| formula | symmetry | theory | result |
|---|---|---|---|
| Cd2AuGaTe4 | I-42m | r2SCAN+rVV10 | volume of the unit cell (Z = 2) 512.3 Å³ |
| C12H4I4O2S4 | P-1 | PET-MAD-S 1.6+D3(BJ) (machine-learned potential) | volume of the unit cell 447.3 Å³; number of atoms in the cell 26 |
| Y<sub>2</sub>ZrGeTe<sub>6</sub> | C2, #5 | r2SCAN+rVV10 | volume of the unit cell (20 atoms) 657.2 Å³ |
| Y4PdCd | F-43m | r²SCAN | volume of the unit cell 2588 Å³; number of atoms in the cell 96; volume per atom 26.96 Å³ |
| YLu<sub>3</sub>Al<sub>4</sub> | Im-3m, #229 | PBEsol | volume of the unit cell (Z = 2) 340.8 Å³ |
| YSiO3F | P-62c | r²SCAN | volume of the unit cell (Z = 6) 414.7 Å³; volume per atom 11.52 Å³ |
| Sr<sub>3</sub>SbBr<sub>3</sub> | Pm-3m, #221 | SG4 | volume of the unit cell 258.1 Å³; number of formula units Z 1; volume per atom 36.87 Å³ |
| BeSiO<sub>2</sub>(OH)<sub>2</sub> | P2<sub>1</sub>, #4 | r2SCAN+rVV10 | volume of the unit cell 147.8 Å³; number of atoms in the cell 16 |
| C<sub>6</sub>H<sub>4</sub>BO<sub>2</sub>Cl | C2/c, #15 | r2SCAN+rVV10 | volume of the unit cell (Z = 4) 612.6 Å³; volume per atom 10.94 Å³ |
| GeSiC<sub>2</sub> | P3m1, #156 | PET-MAD-S 1.6 (machine-learned potential) | volume of the unit cell 89.05 Å³; number of formula units Z 2 |
| SrMg<sub>4</sub>AgIn<sub>2</sub> | R-3m, #166 | r²SCAN | volume of the unit cell (hexagonal axes) 593.0 Å³; number of atoms in the cell 24 |
| Ca<sub>2</sub>PbWO<sub>6</sub> | C2/m, #12 | HSE06 | volume of the unit cell (20 atoms) 285.7 Å³; volume per atom 14.29 Å³ |
| Sn<sub>2</sub>TeSe | R-3m, #166 | r2SCAN+rVV10 | volume of the unit cell (hexagonal axes) 350.0 Å³; number of formula units Z 3; volume per atom 29.17 Å³ |
| rock-salt hafnium nitride | - | OFR2 | volume of the unit cell (Z = 4) 91.92 Å³; volume per atom 11.49 Å³ |
| La<sub>3</sub>FeAl<sub>2</sub>O<sub>9</sub> | P4/mmm, #123 | PET-OMat-S (machine-learned potential) | volume of the unit cell 168.3 Å³; number of formula units Z 1; volume per atom 11.22 Å³ |
| Ni3Si | Pm-3m | LAK | volume of the unit cell (4 atoms) 43.24 Å³ |